tetragonal MgTe (magnesium telluride) (I4/m); PBEsol; unit cell volume (16 atoms) 494.9 Å³; volume per atom 30.93 Å³
ScNbInC (P63mc); SevenNet-0 (machine-learned potential); volume of the conventional unit cell 136.1 Å³; number of atoms in the cell 8